Simulation summary

Calculations on LiPb2CeS4 [P2/m] with DFT (r2SCAN) yield a cell volume of 198.9 Å³ and a number of formula units Z of 1.
With DFT-LDA, we obtain for monoclinic sodium nickel dioxide a cell volume V of 74.23 Å³ and a number of atoms in the cell of 8.
Calculations on strontium zirconium trioxide [Pnma, #62] with hybrid DFT (HSE06) yield a cell volume (20 atoms) of 275.8 Å³.
With r²SCAN+rVV10, we obtain for Pb4InTe5 [I4/mmm, #139] a cell volume (Z = 2) of 667.6 Å³ and a volume per atom of 33.38 Å³.
Calculations on ordered InP0.25As0.25Sb0.5 [R3m, #160] with hybrid DFT (HSE06) yield a cell volume (hexagonal axes, 24 atoms) of 743.3 Å³.
With DFT (r2SCAN), we obtain for praseodymium pyrosilicate [P21/c, #14] a cell volume (44 atoms) of 619.5 Å³ and a volume per atom of 14.08 Å³.
Calculations on CeIrAl4Ga2 [P4/mmm, #123] with DFT (r2SCAN) yield a cell volume of 146.1 Å³, a number of formula units Z of 1 and a volume per atom of 18.26 Å³.
Calculations on C4H12ORe [C2/c] with r²SCAN+rVV10 yield a volume of the unit cell of 618.5 Å³, a number of atoms in the cell of 72 and a volume per atom of 8.590 Å³.
Calculations on TiCuZnSn [Pmmm, #47] with vdW-DF-C09 yield a volume of the unit cell (Z = 1) of 62.68 Å³.
With r²SCAN+rVV10, we obtain for Sc6Pd4AlIn [I4/mmm] a cell volume of 449.9 Å³, a number of atoms in the cell of 24 and a volume per atom of 18.75 Å³.
Calculations on MgHf2N2 [P-3m1, #164] with DFT (r2SCAN) yield a cell volume V (Z = 2) of 138.6 Å³.
Calculations on Li4AgAlSn2 [C2/m, #12] with PET-OMAD-S (machine-learned potential) yield a cell volume of 303.8 Å³, a number of atoms in the cell of 16 and a volume per atom of 18.98 Å³.
Calculations on magnesium manganese orthosilicate [Pnma, #62] with r²SCAN+rVV10 yield a conventional cell volume (28 atoms) of 305.2 Å³.
Calculations on SmNbO4 [C2/c] with DFT (r2SCAN) yield a volume of the conventional unit cell of 310.6 Å³ and a number of formula units Z of 4.
With MACE-MPA-0 (machine-learned potential), we obtain for MgPt2Si2 [C2/m, #12] a unit-cell volume of 167.1 Å³ and a number of atoms in the cell of 10.
Calculations on ordered CdS0.5Te0.5 [R3m, #160] with DFT (PBEsol) yield a volume of the unit cell (hexagonal axes, 24 atoms) of 702.5 Å³.